First-principles data

crystal  symmetry  theory  result
V2Ni13  P-1  PET-OMat-S (machine-learned potential)  volume of the unit cell (15 atoms) 164.4 Å³
La2NiCd4Ge2  I4/mmm  r²SCAN  volume of the unit cell 420.8 Å³; number of atoms in the cell 18